DFT results

| compound | symmetry | method | result |
|---|---|---|---|
| Ni5Pt6In | P2/m, monoclinic | DFT (r2SCAN) | distance between the nearest nickel and platinum atoms 2.59 angstrom; distance between the nearest platinum and indium atoms 2.70 angstrom |
| PbBiPuO6 | P-31c | DFT (r2SCAN) | distance between the nearest plutonium and oxygen atoms 2.01 angstrom; distance between the nearest bismuth and oxygen atoms 2.35 angstrom; distance between the nearest lead and oxygen atoms 2.55 angstrom |
| SrCu2GaAl | P4/nmm, tetragonal | DFT (r2SCAN) | distance between the nearest copper and aluminum atoms 2.46 angstrom; distance between the nearest copper and gallium atoms 2.53 angstrom; distance between the nearest strontium and copper atoms 3.29 angstrom |
| In2GeF6 | Fm-3m, cubic | DFT (r2SCAN) | distance between the nearest germanium and fluorine atoms 1.81 angstrom; distance between the nearest indium and fluorine atoms 3.03 angstrom |
| PaTcIn | C2/m | DFT (r2SCAN) | distance between the nearest protactinium and technetium atoms 2.34 angstrom; distance between the nearest technetium and indium atoms 2.77 angstrom |
| NaLiNi2F6 | R3, rhombohedral | r2SCAN+U | distance between the nearest nickel and fluorine atoms 1.98 angstrom; distance between the nearest lithium and fluorine atoms 2.03 angstrom; distance between the nearest sodium and fluorine atoms 2.17 angstrom |
| Eu3Pt2 | R-3, rhombohedral | DFT (r2SCAN) | distance between the nearest europium and platinum atoms 2.97 angstrom |
| Rb2CoCl5 | P2/m, monoclinic | r2SCAN+U+rVV10 | distance between the nearest cobalt and chlorine atoms 2.28 angstrom; distance between the nearest rubidium and chlorine atoms 3.39 angstrom |
| Ba2Pt4AuAs3 | P-4m2 | DFT (r2SCAN) | distance between the nearest platinum and arsenic atoms 2.49 angstrom; distance between the nearest platinum and gold atoms 2.67 angstrom; distance between the nearest barium and gold atoms 3.38 angstrom |
| Li3Pd3Al2 | R3m, rhombohedral | DFT (r2SCAN) | distance between the nearest palladium and aluminum atoms 2.56 angstrom; nearest-neighbour spacing d(Li–Li) 2.59 angstrom; distance between the nearest lithium and palladium atoms 2.60 angstrom |
| V2MoPt8 | C2/m, monoclinic | DFT (r2SCAN) | distance between the nearest vanadium and platinum atoms 2.63 angstrom; nearest-neighbour spacing d(Pt–Pt) 2.68 angstrom; distance between the nearest molybdenum and platinum atoms 2.75 angstrom |
| Cu5Al2Si | Pbam | DFT (r2SCAN) | distance between the nearest copper and silicon atoms 2.50 angstrom; distance between the nearest copper and aluminum atoms 2.55 angstrom |
| Mn(SCN)2 | C2/m, monoclinic | r2SCAN+rVV10 | distance between the nearest carbon and nitrogen atoms 1.17 angstrom; distance between the nearest carbon and sulfur atoms 1.63 angstrom; distance between the nearest manganese and nitrogen atoms 2.03 angstrom |
| Ta3W2Mo4 | P-3m1, trigonal | DFT (r2SCAN) | distance between the nearest tantalum and molybdenum atoms 2.73 angstrom; distance between the nearest tungsten and molybdenum atoms 2.74 angstrom |
| Zr2Ta4In3C3 | C2/c, monoclinic | DFT (r2SCAN) | distance between the nearest tantalum and carbon atoms 2.18 angstrom; distance between the nearest zirconium and carbon atoms 2.31 angstrom; distance between the nearest tantalum and indium atoms 3.05 angstrom |
| C14H13N3O2 | P-1, triclinic | r2SCAN+rVV10 | distance between the nearest carbon and hydrogen atoms 1.08 angstrom; distance between the nearest carbon and oxygen atoms 1.22 angstrom; distance between the nearest carbon and nitrogen atoms 1.28 angstrom |
| RbTl2UBr8 | P2/m, monoclinic | r2SCAN+rVV10 | distance between the nearest uranium and bromine atoms 2.66 angstrom; distance between the nearest thallium and bromine atoms 3.04 angstrom; distance between the nearest rubidium and bromine atoms 3.47 angstrom |
| Fr6Br3Cl2 | C2/m, monoclinic | r2SCAN+rVV10 | distance between the nearest francium and chlorine atoms 3.56 angstrom; distance between the nearest francium and bromine atoms 3.65 angstrom |
| Ta4Al3 | P6/mmm, hexagonal | DFT (r2SCAN) | nearest-neighbour spacing d(Ta–Ta) 2.46 angstrom; nearest-neighbour spacing d(Al–Al) 2.56 angstrom |
| SrPd4Ga6 | P-6m2, hexagonal | DFT (r2SCAN) | distance between the nearest palladium and gallium atoms 2.56 angstrom; distance between the nearest strontium and gallium atoms 3.27 angstrom |
| Ti5Co | P6_3/mmc, hexagonal | DFT (r2SCAN) | distance between the nearest titanium and cobalt atoms 2.43 angstrom; nearest-neighbour spacing d(Ti–Ti) 2.62 angstrom |
| Sr3Ag2Zn4 | C2/m, monoclinic | DFT (r2SCAN) | nearest-neighbour spacing d(Zn–Zn) 2.54 angstrom; distance between the nearest silver and zinc atoms 2.65 angstrom; distance between the nearest strontium and zinc atoms 3.35 angstrom |
| K3TlTh2S6 | C2/m | r2SCAN+rVV10 | distance between the nearest thorium and sulfur atoms 2.62 angstrom; distance between the nearest potassium and sulfur atoms 3.06 angstrom; distance between the nearest thallium and sulfur atoms 3.13 angstrom |
| Eu2HoTaO6 | P2_1/c, monoclinic | DFT (r2SCAN) | distance between the nearest tantalum and oxygen atoms 2.00 angstrom; distance between the nearest holmium and oxygen atoms 2.23 angstrom; distance between the nearest europium and oxygen atoms 2.46 angstrom |